Computed values

Formula; Symmetry; Method; Result
Fe4Ni2GeSi; P-4m2; r²SCAN; asymmetry parameter η of the Si EFG tensor 0.00
Sc2WMoC3; Cm; r²SCAN; density of states at the Fermi level with spin-orbit coupling 0.29 per eV per atom